Calculated properties

SrCaSc$_4$O$_8$ (F-43m) / AM05 (remark: doubtful: it includes the strain energy of another functional's geometry) / energy of mixing from CaSc2O4 and SrSc2O4 in the Fd-3m structure: 3.214 meV/atom